Within r2SCAN, Fe2AlSi in Fm-3m (remark: the magnetic order is undecided) is found to have a largest atomic moment of 0.20 μB, a magnetisation of 0.10 T, a size of the spin polarisation at Fermi level of 54 % and a lead of parallel spins over the best other order of 3 meV per magnetic atom. Tc2FeGe in Fm-3m was studied in PBE, where its density equals 9.90 g/cm³, its energy above competing phases equals 23 meV/atom, its cohesive energy equals 5.68 eV/atom and its states at Fermi level equals 0.66 per eV per atom.